Calculated properties

According to r²SCAN, Sc₄Sb₂AsP (No. 10) has an elastic constant C46 of 16.5 GPa.

According to r²SCAN+U, SrCo₂(AsO₄)₂ (No. 2) has an elastic constant C24 of -1.9 GPa, an elastic constant C25 of -7.1 GPa, an elastic constant C26 of 7.3 GPa, an elastic constant C34 of -3.3 GPa, an elastic constant C35 of -9.3 GPa and an elastic constant C36 of 0.4 GPa.

According to r²SCAN, Cu₂MnSe₄ (No. 74) has an elastic constant C11 of 109 GPa, an elastic constant C12 of 51.4 GPa, an elastic constant C13 of 60.6 GPa, an elastic constant C22 of 107 GPa, an elastic constant C23 of 56.4 GPa and an elastic constant C33 of 68.3 GPa.

At the r²SCAN level, BaLaF6 (P-1) shows an elastic constant C24 of -7.1 GPa, an elastic constant C25 of 5.7 GPa, an elastic constant C26 of 2.3 GPa, an elastic constant C34 of -5.7 GPa, an elastic constant C35 of 10.6 GPa and an elastic constant C36 of 2.4 GPa.

According to r²SCAN, Ti6WRh5 (Cmmm) has an elastic constant C11 of 283 GPa, an elastic constant C12 of 149 GPa, an elastic constant C13 of 184 GPa, an elastic constant C22 of 285 GPa, an elastic constant C23 of 182 GPa and an elastic constant C33 of 256 GPa.

At the r²SCAN+rVV10 level, InAlSb2 (R3m) shows an elastic constant C11 of 91.4 GPa, an elastic constant C12 of 33.1 GPa, an elastic constant C13 of 28.3 GPa, an elastic constant C33 of 98.4 GPa, an elastic constant C44 of 23.7 GPa and an elastic constant C14 of -7.8 GPa.

At the r²SCAN level, MoSi2-type Au2Al (I4/mmm) shows an elastic constant C11 of 163 GPa, an elastic constant C12 of 139 GPa, an elastic constant C13 of 136 GPa, an elastic constant C33 of 213 GPa, an elastic constant C44 of 47.9 GPa and an elastic constant C66 of 32.5 GPa.

According to r²SCAN+rVV10, La₄GeP₂Se (No. 10) has an elastic constant C46 of 18.3 GPa.